1. LaAg2O4 (C2/c): DFT (r2SCAN) one-dimensional rms displacement of Ag atoms at 298 K 0.075 Å, one-dimensional rms displacement of La atoms at 298 K 0.075 Å, one-dimensional rms displacement of O atoms at 298 K 0.089 Å
2. monoclinic Fe3Ni2Pt2 (C2/m, monoclinic): DFT (r2SCAN) magnetic moment per atom 1.61 Bohr magnetons per atom
3. triclinic LiVCl4 (P-1, triclinic): r²SCAN+U+rVV10 E_form -1.68 eV atom⁻¹
4. orthorhombic La4TiSn8 (Pmm2, orthorhombic): DFT (r2SCAN) mean Bader atomic volume of lanthanum 24.7 Å3, mean Bader atomic volume of titanium 14.6 Å3, mean Bader atomic volume of tin 33.2 Å3
5. orthorhombic K2AgSb (Cmcm, orthorhombic), -2.25% uniaxial strain along [100], other dimensions held: DFT (PBEsol) (remark: doubtful) static relative permittivity 11.8
6. monoclinic Ti3SnPo4O16 (C2, monoclinic): r²SCANh calculated band gap Eg 3.64 eV
7. monoclinic KNaNbF6 (C2/c, monoclinic): r²SCAN shifted to the HSE06 gap principal refractive index at 589 nm (axis inclined 5° to c) 1.42, b-axis refractive index at 589 nm 1.44, index of refraction at 589 nm approximately perpendicular to the bc-plane 1.44
8. trigonal Al2CS (P-3m1, trigonal): r²SCAN+rVV10 magnetic moment per atom 0.00 Bohr magnetons per atom
9. α-SnS: HSE06+D3 (remark: relaxed again to a c axis 6% shorter than its try's) HSE06 IIR of the most intense line 625 km/mol per formula unit, ΣI_IR/V (all modes, HSE06) 36.16 km/mol per Å³, fraction of the total IR intensity in the strongest line (HSE06) 37 %, maximum phonon frequency ω_max at Γ (HSE06, no NAC) 272 cm-1
10. C2/m As2Te3(001) on R-3m Bi2Te3(0001): r²SCAN+rVV10 interface separation energy 0.293 J/m^2, minimum atom–atom distance between film and substrate 3.36 Å
11. orthorhombic Ca2Co2BSi (Immm, orthorhombic), -3% biaxial strain in the (100) plane: DFT (r2SCAN) (remark: doubtful) strain-induced change in total energy 15.53 meV/atom
12. monoclinic GeAs (20-1) surface (C2/m, monoclinic): HSE06, as a correction to r²SCAN+rVV10 surface ionization energy I from DFT-HSE06 4.75 eV, surface electron affinity (EA) from the HSE06 hybrid functional 4.02 eV